First-principles data

PET-OMAD-S (machine-learned potential) run on iridium antimonide (IrSb) (P63/mmc) finished: volume of the unit cell (4 atoms) = 77.25 Å³, volume per atom = 19.31 Å³
HSE12s run on Pt4Ag6LiAu intermetallic (I4/mmm) finished: cell volume V (24 atoms) = 392.1 Å³
HISS run on MgHfBi (P4/nmm) finished: conventional cell volume (6 atoms) = 142.7 Å³
DFT (PBE) run on monoclinic HfO2 (P21/c) finished: conventional cell volume (Z = 4) = 141.2 Å³
DFT (r2SCAN) run on titanium carbide (Ti3C) (R-3c) finished: volume of the conventional unit cell (hexagonal axes) = 345.2 Å³, number of formula units Z = 6
r2SCAN+rVV10 run on PHS2 (Pna21) finished: unit cell volume = 312.3 Å³, number of atoms in the cell = 16
DFT (r2SCAN) run on Zr2Cu3Zn2 intermetallic (R-3m) finished: unit-cell volume (hexagonal axes) = 328.4 Å³, number of atoms in the cell = 21
PET-OMAD-S (machine-learned potential) run on Hf4CN2 (Cmme) finished: conventional cell volume = 372.2 Å³, number of formula units Z = 4
DFT (LDA) run on GeBi2Te4 (I-4m2) finished: conventional cell volume (14 atoms) = 440.1 Å³
DFT (PBEsol) run on rhombohedral In2O3 finished: cell volume (hexagonal axes) = 383.1 Å³, number of atoms in the cell = 30, volume per atom = 12.77 Å³
DFT (PBEsol) run on TiNbCN (P3m1) finished: cell volume (Z = 1) = 42.00 Å³
DFT (r2SCAN) run on monoclinic YO2H finished: unit-cell volume (Z = 2) = 88.32 Å³, volume per atom = 11.04 Å³